Simulation summary

- Rb2Au2ZrTe4 (C222): r²SCAN+rVV10 EFG tensor eigenvalue V_zz for Rb -1.27 ×10²¹ V/m², (V_xx − V_yy)/V_zz at the Rb site 0.24, abs(C_Q) for Rb 4.09 MHz, highest nuclear quadrupole resonance frequency of rubidium 2.06 MHz, EFG tensor eigenvalue V_zz for Zr 1.35 ×10²¹ V/m², (V_xx − V_yy)/V_zz at the Zr site 0.00
- RbYS4 (P4/nbm): r²SCAN EFG tensor eigenvalue V_zz for Rb -4.85 ×10²¹ V/m², (V_xx − V_yy)/V_zz at the Rb site 0.00, abs(C_Q) for Rb 15.7 MHz, highest nuclear quadrupole resonance frequency of rubidium 7.83 MHz, EFG tensor eigenvalue V_zz for Y 1.99 ×10²¹ V/m², (V_xx − V_yy)/V_zz at the Y site 0.00
- SrLaO2Br (Cmcm): r²SCAN EFG tensor eigenvalue V_zz for Br -4.57 ×10²¹ V/m², (V_xx − V_yy)/V_zz at the Br site 0.04, abs(C_Q) for Br 34.1 MHz, highest nuclear quadrupole resonance frequency of bromine 17.0 MHz
- YMg4Zn2 (Cmmm): r²SCAN EFG tensor eigenvalue V_zz for Y -4.72 ×10²¹ V/m², (V_xx − V_yy)/V_zz at the Y site 0.88, EFG tensor eigenvalue V_zz for Zn 4.85 ×10²¹ V/m², (V_xx − V_yy)/V_zz at the Zn site 0.18, abs(C_Q) for Zn 14.3 MHz, highest nuclear quadrupole resonance frequency of zinc 4.27 MHz
- Nb4W2Ga3C3 (C2/c): r²SCAN EFG tensor eigenvalue V_zz for W 1.80 ×10²¹ V/m², (V_xx − V_yy)/V_zz at the W site 0.25
- Li3AgTh2Te6 (C2/m): r²SCAN+rVV10 EFG tensor eigenvalue V_zz for Ag 0.85 ×10²¹ V/m², (V_xx − V_yy)/V_zz at the Ag site 0.41, EFG tensor eigenvalue V_zz for Th 0.24 ×10²¹ V/m², (V_xx − V_yy)/V_zz at the Th site 0.64, abs(C_Q) for Th 18.0 MHz, highest nuclear quadrupole resonance frequency of thorium 5.06 MHz
- CuInSn4 (C2/c): r²SCAN EFG tensor eigenvalue V_zz for Cu -1.79 ×10²¹ V/m², (V_xx − V_yy)/V_zz at the Cu site 0.15, abs(C_Q) for Cu 9.53 MHz, highest nuclear quadrupole resonance frequency of copper 4.78 MHz, EFG tensor eigenvalue V_zz for In 6.21 ×10²¹ V/m², (V_xx − V_yy)/V_zz at the In site 0.89
- AgAsSe2 (R-3m): r²SCAN EFG tensor eigenvalue V_zz for Se -0.28 ×10²¹ V/m², (V_xx − V_yy)/V_zz at the Se site 0.00
- VFe2Rh3 (Cmmm): r²SCAN EFG tensor eigenvalue V_zz for V -0.91 ×10²¹ V/m², (V_xx − V_yy)/V_zz at the V site 0.52, abs(C_Q) for V 1.15 MHz, highest nuclear quadrupole resonance frequency of vanadium 0.240 MHz
- Cs2ScGaTe4 (Fddd): r²SCAN+rVV10 EFG tensor eigenvalue V_zz for Te 36.7 ×10²¹ V/m², (V_xx − V_yy)/V_zz at the Te site 0.04
- CoPa6Br15 (Im-3m): r²SCAN+U+rVV10 EFG tensor eigenvalue V_zz for Co 2.09 ×10²¹ V/m², (V_xx − V_yy)/V_zz at the Co site 0.01, abs(C_Q) for Co 21.3 MHz, highest nuclear quadrupole resonance frequency of cobalt 4.56 MHz
- Cu3Au2Al2 (C2/m): r²SCAN EFG tensor eigenvalue V_zz for Al -1.02 ×10²¹ V/m², (V_xx − V_yy)/V_zz at the Al site 0.82, abs(C_Q) for Al 3.61 MHz, highest nuclear quadrupole resonance frequency of aluminum 0.984 MHz
- K2NiRh3F12 (R-3m): r²SCAN+U EFG tensor eigenvalue V_zz for K 0.22 ×10²¹ V/m², (V_xx − V_yy)/V_zz at the K site 0.00, abs(C_Q) for K 0.314 MHz, highest nuclear quadrupole resonance frequency of potassium 0.157 MHz, EFG tensor eigenvalue V_zz for Ni 0.70 ×10²¹ V/m², (V_xx − V_yy)/V_zz at the Ni site 0.00
- Fe2RhPt8 (C2/m): r²SCAN EFG tensor eigenvalue V_zz for Fe -1.21 ×10²¹ V/m², (V_xx − V_yy)/V_zz at the Fe site 0.87, EFG tensor eigenvalue V_zz for Rh -0.82 ×10²¹ V/m²
- MnNiSi2 (P21): r²SCAN EFG tensor eigenvalue V_zz for Mn 1.20 ×10²¹ V/m², (V_xx − V_yy)/V_zz at the Mn site 0.65, abs(C_Q) for Mn 9.57 MHz, highest nuclear quadrupole resonance frequency of manganese 2.68 MHz, EFG tensor eigenvalue V_zz for Ni 2.09 ×10²¹ V/m², (V_xx − V_yy)/V_zz at the Ni site 0.31
- C10H16O10Zn (P-1): r²SCAN+rVV10 EFG tensor eigenvalue V_zz for Zn -2.65 ×10²¹ V/m², (V_xx − V_yy)/V_zz at the Zn site 0.91, abs(C_Q) for Zn 7.81 MHz, highest nuclear quadrupole resonance frequency of zinc 2.10 MHz